Sr₃ZnNiO₆ (strontium zinc nickel oxide) in R3̄c
functional: r²SCAN+U
bulk over shear modulus: 1.89
longitudinal sound speed: 6.19 km/s
transverse sound speed: 3.45 km/s
mean sound speed: 3.84 km/s
Debye temperature: 488 K
minimum lattice thermal conductivity: 1.3 W/(m K)